Pd9CdIn2 (P-3m1, #164) by r2SCAN => unit cell volume 191.4 Å³, number of atoms in the cell 12
AgMgAlTe3 (Cm) by r2SCAN => unit cell volume 381.9 Å³, number of atoms in the cell 12